A15 Nb3Si (space group Pm-3n, #223), for T = 300 K
functional: r2SCAN
cubic force at classical thermal amplitudes (% of harmonic): 15
four-phonon share of heat-carrying phonon scattering in per cent: 7
wave-like tunneling share of κL in percent: 1

spinel Y2MgTe4, for T = 300 K
functional: r2SCAN+rVV10
cubic force at classical thermal amplitudes (% of harmonic): 21
four-phonon share of heat-carrying phonon scattering in per cent: 12
wave-like tunneling share of κL in percent: 4

Na2CaVO(PO4)2 (space group Pnma), at 600 K
functional: r2SCAN+U
cubic force at classical thermal amplitudes (% of harmonic): 21
four-phonon share of heat-carrying phonon scattering in per cent: 16
wave-like tunneling share of κL in percent: 51

chalcopyrite CuFeS2, for T = 300 K
functional: r2SCAN
cubic force at classical thermal amplitudes (% of harmonic): 23
four-phonon share of heat-carrying phonon scattering in per cent: 20
wave-like tunneling share of κL in percent: 1

monoclinic Mg2Mn3O8 (space group C2/m, #12), for T = 600 K
functional: r2SCAN+U
cubic force at classical thermal amplitudes (% of harmonic): 19
four-phonon share of heat-carrying phonon scattering in per cent: 10
wave-like tunneling share of κL in percent: 8

orthorhombic SrZnZr2N4 (space group Cmcm, #63), for T = 300 K
functional: r2SCAN
cubic force at classical thermal amplitudes (% of harmonic): 13
four-phonon share of heat-carrying phonon scattering in per cent: 20
wave-like tunneling share of κL in percent: 15

trigonal SrMnSbO6 (space group P312, #149), for T = 600 K
functional: r2SCAN+U
cubic force at classical thermal amplitudes (% of harmonic): 27
four-phonon share of heat-carrying phonon scattering in per cent: 9
wave-like tunneling share of κL in percent: 18

Ca3LaRhO6 (space group R-3c), at 300 K
functional: r2SCAN
cubic force at classical thermal amplitudes (% of harmonic): 15
four-phonon share of heat-carrying phonon scattering in per cent: 13
wave-like tunneling share of κL in percent: 30

SmOF (space group R-3m), at 600 K
functional: r2SCAN
cubic force at classical thermal amplitudes (% of harmonic): 22
four-phonon share of heat-carrying phonon scattering in per cent: 10
wave-like tunneling share of κL in percent: 10

trigonal BaSr2As2 (space group P-3m1, #164), for T = 300 K
functional: r2SCAN+rVV10
cubic force at classical thermal amplitudes (% of harmonic): 19
four-phonon share of heat-carrying phonon scattering in per cent: 8
wave-like tunneling share of κL in percent: 5

BaB2S4 (space group P21/c), at 600 K
functional: r2SCAN
cubic force at classical thermal amplitudes (% of harmonic): 21
four-phonon share of heat-carrying phonon scattering in per cent: 10
wave-like tunneling share of κL in percent: 25

α-SrCr2O4, for T = 300 K
functional: r2SCAN+U
cubic force at classical thermal amplitudes (% of harmonic): 14
four-phonon share of heat-carrying phonon scattering in per cent: 3
wave-like tunneling share of κL in percent: 2

monoclinic Cu2F5 (space group C2/c, #15), for T = 300 K
functional: r2SCAN
cubic force at classical thermal amplitudes (% of harmonic): 22
four-phonon share of heat-carrying phonon scattering in per cent: 9
wave-like tunneling share of κL in percent: 9

half-Heusler ZrPtSn, for T = 300 K
functional: r2SCAN
cubic force at classical thermal amplitudes (% of harmonic): 13
four-phonon share of heat-carrying phonon scattering in per cent: 5
wave-like tunneling share of κL in percent: 0.00

orthorhombic Rb2CoFeS4 (space group Fddd, #70), for T = 300 K
functional: r2SCAN+rVV10
remark: These force constants put the top of the spectrum at 394 cm⁻¹, where frozen waves give 440, so the fit is doubtful
cubic force at classical thermal amplitudes (% of harmonic): 24
four-phonon share of heat-carrying phonon scattering in per cent: 11
wave-like tunneling share of κL in percent: 12

orthorhombic Sr2YCu2GaO7 (space group Ima2, #46), for T = 300 K
functional: r2SCAN
cubic force at classical thermal amplitudes (% of harmonic): 19
four-phonon share of heat-carrying phonon scattering in per cent: 8
wave-like tunneling share of κL in percent: 21

Dy2SnS5 (space group Pbam), at 600 K
functional: r2SCAN
cubic force at classical thermal amplitudes (% of harmonic): 23
four-phonon share of heat-carrying phonon scattering in per cent: 9
wave-like tunneling share of κL in percent: 14

tetragonal Na5Gd4Si4O16F (space group I-4, #82), for T = 300 K
functional: r2SCAN
cubic force at classical thermal amplitudes (% of harmonic): 15
four-phonon share of heat-carrying phonon scattering in per cent: 22
wave-like tunneling share of κL in percent: 38

K2Si4O9 (space group P63/m), at 300 K
functional: r2SCAN
cubic force at classical thermal amplitudes (% of harmonic): 13
four-phonon share of heat-carrying phonon scattering in per cent: 12
wave-like tunneling share of κL in percent: 14

monoclinic IrSiTe (space group P21/c, #14), for T = 300 K
functional: r2SCAN
cubic force at classical thermal amplitudes (% of harmonic): 12
four-phonon share of heat-carrying phonon scattering in per cent: 3
wave-like tunneling share of κL in percent: 0.00

Gd2W2O9 (space group P21/c), at 300 K
functional: r2SCAN
cubic force at classical thermal amplitudes (% of harmonic): 14
four-phonon share of heat-carrying phonon scattering in per cent: 5
wave-like tunneling share of κL in percent: 21

BaNi3FeO8 (space group C2/m), at 300 K
functional: r2SCAN+U
cubic force at classical thermal amplitudes (% of harmonic): 14
four-phonon share of heat-carrying phonon scattering in per cent: 5
wave-like tunneling share of κL in percent: 2

monoclinic NiCr2S4 (space group C2/m, #12), for T = 300 K
functional: r2SCAN
cubic force at classical thermal amplitudes (% of harmonic): 17
four-phonon share of heat-carrying phonon scattering in per cent: 6
wave-like tunneling share of κL in percent: 3

monoclinic VSb(PO4)2 (space group P21/m, #11), for T = 300 K
functional: r2SCAN+U
cubic force at classical thermal amplitudes (% of harmonic): 14
four-phonon share of heat-carrying phonon scattering in per cent: 13
wave-like tunneling share of κL in percent: 9